Calculated properties

## Ge₂₁Te₁₄S₆₅ glass (at.%)
r2SCAN with HSE06's shift results
remark: a learned potential made the glass
refractive index at 1550 nm: 2.356

## Ge₁₈Te₇₂Se₁₀ glass (at.%)
r2SCAN with HSE06's shift results
remark: a learned potential made the glass
refractive index at 1550 nm: 4.146

## Sb₄₆Te₂₉S₂₅ glass (at.%)
r2SCAN with HSE06's shift results
remark: a learned potential made the glass
refractive index at 1550 nm: 4.354

## Si₃₇As₃₃Se₃₀ glass (at.%)
r2SCAN with HSE06's shift results
remark: a learned potential made the glass
refractive index at 1550 nm: 2.898